Calculated properties

Formula; Theory; Conduction band offset E_c(MgI₂) − E_c(arsenene) [eV]
vertical MgI₂/arsenene heterostructure of monolayers; r²SCAN+rVV10 with HSE06 band edges; 1.01